Computed values

Task: estimate the DFT-PBEsol result for rhombohedral Al3VO7 in R3m.
Answer: unit cell volume (hexagonal axes) 363.0 Å³, number of atoms in the cell 33 and volume per atom 11.00 Å³

Task: estimate the OFR2 result for rhombohedral Ta2V3Rh in R-3m.
Answer: unit cell volume (hexagonal axes, 18 atoms) 266.5 Å³

Task: estimate the SevenNet-0 (machine-learned potential) result for cubic Cs4SnPb3F12 in Im-3m.
Answer: unit cell volume 928.8 Å³ and number of atoms in the cell 40

Q: What does DFT-r2SCAN give for trigonal SrInSnH in P3m1?
A: The unit cell volume is 99.28 Å³ and the number of formula units Z is 1.

Q: What does DFT-PBEsol give for tetragonal Nb2Rh2In in I4/mmm?
A: The unit cell volume is 165.3 Å³ and the number of atoms in the cell is 10.

Task: estimate the DFT-PBEsol result for Ba2Cu2TeSe2 in P-1 (remark: doubtful: it relaxed to a cell whose proportions differ from the given one's by over 8%).
Answer: unit cell volume (7 atoms) 194.0 Å³ and volume per atom 27.71 Å³

Task: estimate the r²SCAN+rVV10 result for orthorhombic AgCuPtS2 in Pmm2.
Answer: unit cell volume 1401 Å³ and number of atoms in the cell 80

Q: What does r²SCAN+rVV10 give for Cs2PaUSe6 in Fm-3m?
A: The unit cell volume (40 atoms) is 1312 Å³ and the volume per atom is 32.81 Å³.

Q: What does AM05 give for trigonal Ca2SbI in P3m1?
A: The unit cell volume is 152.9 Å³ and the number of atoms in the cell is 4.

Task: estimate the DFT-r2SCAN result for tetragonal Mg2Rh2P in P4/mbm.
Answer: unit cell volume 157.2 Å³ and number of atoms in the cell 10

Task: estimate the SevenNet-l3i5+D3(BJ) (machine-learned potential) result for monoclinic SnZnO2 in P2_1/m.
Answer: unit cell volume 117.3 Å³, number of formula units Z 2 and volume per atom 14.67 Å³

Q: What does r²SCAN+rVV10 give for triclinic NiCO3·5H2O in P-1?
A: The unit cell volume is 301.6 Å³ and the number of atoms in the cell is 40.

Q: What does PET-MAD-S 1.6 (machine-learned potential) give for monoclinic Y3C2 in C2/m?
A: The unit cell volume (Z = 2) is 210.5 Å³.

Task: estimate the DFT-PBEsol result for RbTl4AgO2S in P4/mmm.
Answer: unit cell volume (Z = 1) 249.4 Å³ and volume per atom 27.71 Å³

Q: What does DFT-r2SCAN give for tetragonal Fe2CoGe in P4/mmm?
A: The unit cell volume (4 atoms) is 48.84 Å³.

Task: estimate the DFT-PBEsol result for rhombohedral InGa4PAs4 in R3m.
Answer: unit cell volume (hexagonal axes) 696.4 Å³ and number of formula units Z 3

Task: estimate the DFT-PBEsol result for γ′-Ni3Al in Pm-3m.
Answer: unit cell volume (Z = 1) 43.61 Å³

Task: estimate the DFT-r2SCAN result for hexagonal MgPdGa in P-62m.
Answer: unit cell volume (Z = 3) 145.4 Å³ and volume per atom 16.16 Å³

Task: estimate the DFT-r2SCAN result for RbAuSn15Te15 in P1.
Answer: unit cell volume 1053 Å³, number of atoms in the cell 32 and volume per atom 32.92 Å³

Q: What does DFT-r2SCAN give for orthorhombic copper zinc silicon sulfide in Ama2?
A: The unit cell volume (32 atoms) is 573.3 Å³.

Task: estimate the WC result for rhombohedral Li2TlAsI6 in R-3.
Answer: unit cell volume (hexagonal axes) 1084 Å³, number of atoms in the cell 30 and volume per atom 36.13 Å³

Q: What does rev-vdW-DF2 give for tetragonal Ba2Pd3O4Br2 in I4/mmm?
A: The unit cell volume (22 atoms) is 479.4 Å³.

Task: estimate the optB86b-vdW result for tetragonal Sr2Pt2GaGe in P4mm.
Answer: unit cell volume (Z = 1) 142.9 Å³ and volume per atom 23.81 Å³

Q: What does DFT-r2SCAN give for tetragonal Sc2ZrAg in P4/mmm?
A: The unit cell volume is 87.44 Å³ and the number of formula units Z is 1.

Q: What does MS-PBEl give for NbMo2Ru in Ama2?
A: The unit cell volume is 251.5 Å³, the number of atoms in the cell is 16 and the volume per atom is 15.72 Å³.

Task: estimate the DFT-PBEsol result for tetragonal ordered Hf0.5Ti0.5Ag in P4mm.
Answer: unit cell volume 70.52 Å³ and number of atoms in the cell 4

Q: What does DFT-HSE06 give for chalcopyrite zinc silicon arsenide?
A: The unit cell volume (16 atoms) is 345.5 Å³ and the volume per atom is 21.60 Å³.

Task: estimate the DFT-HSE06 result for Li2ZnGeTe4 in I-42m.
Answer: unit cell volume 471.8 Å³ and number of atoms in the cell 16

Task: estimate the PBEsol+U result for chalcopyrite copper gallium telluride in I-42d.
Answer: unit cell volume (16 atoms) 429.3 Å³

Task: estimate the DFT-PBEsol result for orthorhombic Sc3IrC4 in Immm.
Answer: unit cell volume 182.1 Å³ and number of atoms in the cell 16

Q: What does DFT-PBEsol give for rhombohedral CoNbO3 in R-3 (remark: not the ground state)?
A: The unit cell volume (hexagonal axes, 30 atoms) is 317.4 Å³.

Task: estimate the r²SCAN+rVV10 result for trigonal Ge3TeSe2 in P-3m1.
Answer: unit cell volume (12 atoms) 307.4 Å³